mBJ predicts that FeSi-type osmium monosilicide has a calculated difference between the lowest direct gap and the fundamental band gap in mBJ of 0.06 eV. mBJ gives CsAcHgTe₃ [Cmcm] a calculated difference between the lowest direct gap and the fundamental band gap in mBJ of 0.00 eV. mBJ gives BaTiS3 [Cmc21] a calculated difference between the lowest direct gap and the fundamental band gap in mBJ of 0.00 eV. mBJ gives scandium carbodiimide [C2/m] a calculated difference between the lowest direct gap and the fundamental band gap in mBJ of 0.27 eV. mBJ predicts that CsLuZn₃Se₅ [R3m] has a calculated difference between the lowest direct gap and the fundamental band gap in mBJ of 0.16 eV. mBJ gives Ba₂BiScO₆ [Fm3̄m] a calculated difference between the lowest direct gap and the fundamental band gap in mBJ of 0.04 eV.